tetragonal Ba3ZnP2O (P4/mmm) | HSE06 hybrid DFT | conventional cell volume (Z = 1): 219.4 Å³
cubic SrPdF6 (Fm-3m) | r2SCAN+SOC | conventional cell volume (Z = 4): 637.0 Å³
CaO (P63mc) | r2SCAN meta-GGA | conventional cell volume (Z = 4): 142.7 Å³
monoclinic Sm2CoHfO6 (P21/c) | r2SCAN+U+rVV10 | conventional cell volume (20 atoms): 249.6 Å³
rhombohedral Hf3SiC4 (R3m) | r2SCAN meta-GGA | conventional cell volume (hexagonal axes): 294.5 Å³ | number of atoms in the cell: 24 | volume per atom: 12.27 Å³
cubic SnO2 (Fd-3m) | DFT-LDA | conventional cell volume (24 atoms): 665.6 Å³
Ba4CdZnP4 (I222) | r2SCAN+rVV10 | conventional cell volume: 586.8 Å³ | number of atoms in the cell: 20
arsenopyrite-type RuSbTe | r2SCAN+rVV10 | conventional cell volume (Z = 4): 264.6 Å³ | volume per atom: 22.05 Å³
NbSnSSe3 (Cm) | rev-vdW-DF2 | conventional cell volume (Z = 2): 290.0 Å³
L12 TiCo3 | EAM (force field) | conventional cell volume (4 atoms): 50.50 Å³ | volume per atom: 12.62 Å³
PbSiO3 (Pm-3m) | GAM | conventional cell volume: 53.44 Å³ | number of atoms in the cell: 5 | volume per atom: 10.69 Å³
Mn2SiB2 (Cmmm) | r2SCAN meta-GGA | conventional cell volume: 90.90 Å³ | number of formula units Z: 2
WSSe (P-3m1) | DFT-LDA | conventional cell volume (Z = 2): 109.7 Å³
ZnAgVO4 (I-4) | HSE06 hybrid DFT | conventional cell volume (14 atoms): 218.5 Å³ | volume per atom: 15.60 Å³
Pt4InGa (P-6m2) | DFT-LDA | conventional cell volume: 92.15 Å³ | number of atoms in the cell: 6
orthorhombic Cu2SiS3 (Fdd2) | r2SCAN meta-GGA | conventional cell volume (Z = 16): 1674 Å³
AuCuSb2Se4 (I-4) | DFT (PBEsol) | conventional cell volume: 445.0 Å³ | number of atoms in the cell: 16 | volume per atom: 27.81 Å³
monoclinic Cs3KAg2Bi2 (Pm) | DFT (PBE) | conventional cell volume: 351.7 Å³ | number of formula units Z: 1 | volume per atom: 43.96 Å³
trigonal Ni2Pt (P-3m1) | SOGGA11 | conventional cell volume (3 atoms): 39.58 Å³
Mn4C3O (Cmmm) | r2SCAN meta-GGA | conventional cell volume (16 atoms): 146.3 Å³
bcc Ag | r2SCAN+D3(BJ) | conventional cell volume (2 atoms): 34.01 Å³
HfWTe8 (P422) | MACE-MPA-0 (machine-learned potential) | conventional cell volume: 300.7 Å³ | number of atoms in the cell: 10
IrRh (P-6m2) | PET-OMAD-S (machine-learned potential) | conventional cell volume (Z = 1): 27.51 Å³
tetragonal Pb2SeS (P4/mmm) | DFT (PBEsol) | conventional cell volume (4 atoms): 108.1 Å³
trigonal ZnGeTe (P3m1) | DFT (PBEsol) | conventional cell volume: 65.52 Å³ | number of formula units Z: 1
monoclinic Mn3Am2Sb4S12 (C2/m) | r2SCAN meta-GGA | conventional cell volume: 925.7 Å³ | number of atoms in the cell: 42
triclinic C10H14Cl6N4Sn (P-1) | r2SCAN+rVV10 | conventional cell volume: 430.9 Å³ | number of formula units Z: 1
ZnPt (Pm-3m) | DFT (PBE) | conventional cell volume: 29.29 Å³ | number of formula units Z: 1
hexagonal KHgBiF6 (P-6) | SevenNet-l3i5 (machine-learned potential) | conventional cell volume: 133.4 Å³ | number of formula units Z: 1
monoclinic Cd3Fe3VO8 (C2/m) | PBE+U | conventional cell volume: 377.1 Å³ | number of formula units Z: 2 | volume per atom: 12.57 Å³
NiAs-type TiSb (P63/mmc) | DFT (PBEsol) | conventional cell volume (4 atoms): 85.22 Å³
LaRu4P12 (Im-3) | r2SCAN meta-GGA | conventional cell volume: 528.4 Å³ | number of formula units Z: 2